According to r2SCAN+SOC, PtVSi (P63/mmc) has a m_L(V) with spins along the c direction of 0.017 μB and an orbital moment of V for a-axis magnetisation of -0.012 μB.
According to r2SCAN+U, Co3O5B ludwigite has a b-axis hole effective mass of 1.4 m₀, an a-axis hole effective mass of 1.8 m₀ and a hole effective mass along the c axis of 3.2 m₀.
At the DFT (r2SCAN) level, Ca2IrB10 (Pbam) shows a ρλ along the worst axis of 41.8 ×10⁻¹⁶ Ω m².
At the DFT (r2SCAN) level, BaPd3In2 (P6/mmm) shows a hyperbolic bandwidth of 0.00 eV and a mean ε2 over 800–2500 nm (interband only, no Drude term) of 26.
At the DFT (r2SCAN) level, SiO2 (I-43m) (remark: signs depend on the cell's orientation) shows an electronic contribution to the Pockels coefficient r41 of -0.26 pm/V.
At the MACE-MPA-0 (machine-learned potential) level, Cr2Nb2Ti3 (C2/m) shows a min. optical phonon freq. at Γ (imag. as negative) of 90.60 1/cm.
At the r2SCAN with HSE06 band edges level, praseodymium at the scandium position (Pr_Sc) in GaScMgO4 (Imma) (at the defect's most favorable μ limit) shows a midgap formation energy of 2.75 eV.
At the GW (G₀W₀@HSE06) level, ordered CuInSe0.5S1.5 (C2) shows a quasi-particle pole strength at the valence band top of 0.75 and a QP renormalization factor Z_CBM of 0.80.